Calculated properties

[r2SCAN meta-GGA] Ru2VO6 (P-42_1m, No. 113): ΔHf = -1.66 eV atom⁻¹
[r2SCAN meta-GGA] Ac2MgSnS6 (P2_1/c, No. 14): electric field gradient Vzz at Mg = 0.87 ×10²¹ V/m², (Vxx − Vyy)/Vzz at the Mg site = 0.16, magnitude of the Mg quadrupole coupling constant = 4.19 MHz, maximum magnesium nuclear quadrupole resonance (NQR) frequency = 1.25 MHz, electric field gradient Vzz at Ac = -13.3 ×10²¹ V/m², (Vxx − Vyy)/Vzz at the Ac site = 0.32
[r2SCAN meta-GGA] MgTiIrAl (F-43m, No. 216), at T = 600 K: lattice component of thermal conductivity (κl) = 5.4 W/m-K, kL (no isotope scattering) = 5.4 W/m-K, lattice thermal conductivity κL for 100 nm grains = 4.0 W/m-K, phonon thermal diffusivity = 2.0 mm²/s, CV = 2.67 MJ/(m³ K), specific-heat-weighted anharmonic phonon linewidth in percent of frequency = 2.2
[r²SCAN shifted to the HSE06 gap] K2Ca(SO4)2·H2O (P2_1/m, No. 11): n∞ = 1.55, electronic part of the relative permittivity (εel) = 2.41, n at 589 nm = 1.56, Δn (long-wavelength limit) = 0.011, Δn(589 nm) = 0.011, Abbe no. = 84 [experimental value: size of the birefringence 0.017 (syngenite)]